First-principles data

Formula	Space group	Theory	Result
Ba2Mg2O2SeTe	P3m1	r2SCAN+D3(BJ)	volume of the unit cell (Z = 1) 202.7 Å³
hexagonal YbPdAs	P6_3/mmc	PBE	volume of the unit cell 124.9 Å³; number of formula units Z 2; volume per atom 20.81 Å³
tetragonal ScAu2	I4/mmm	r2SCAN	volume of the unit cell (6 atoms) 109.9 Å³; volume per atom 18.31 Å³
tetragonal Ti2Ni3Al	P4/mmm	HSE06	volume of the unit cell (Z = 1) 77.32 Å³